Formula  Symmetry  Method  Highest polar longitudinal frequency [cm-1]
double perovskite NaLa2IrO6  -  r2SCAN and HSE06  693
Na10EuSn12  I-43m, cubic  r2SCAN and PBEsol+U  169
silicon disulfide  P21/c, monoclinic  r2SCAN and r2SCAN+rVV10  623
Cs2PtSb2  Cmcm, orthorhombic  r2SCAN and r2SCAN+rVV10  216